First-principles data

Formula, Space group, Theory, Ratio of the lowest phonon gap's upper edge to its lower (1 if there is no gap) by r2SCAN, Zero-point energy by r2SCAN [meV per atom], Vibrational entropy at 298 K by r2SCAN [J/(mol K)], Harmonic heat capacity at 298 K by r2SCAN [J/(mol K)]
In14CrGe6S28, "P-1, no. 2", "harmonic phonons (r2SCAN, with PBEsol+U's Born charges)", 1, 32.8, 1700, 1137